Simulation summary

NdPd₃H₄ (Imm2, no. 44) by r2SCAN+rVV10 (remark: 4f levels left out) → calculated VBM–CBM gap 0.0 eV
MgV2O6 (C2/m) by DFT-PBEsol (remark: doubtful: this method may have relaxed the cell to another structure than the given one) → calculated VBM–CBM gap 2.5 eV
CdZrF6 (R-3) by PBE0 → calculated VBM–CBM gap 9.0 eV
UH2O4 (Cmce), +1% biaxial strain in the (100) plane by DFT-HSE06 → calculated VBM–CBM gap 4.0 eV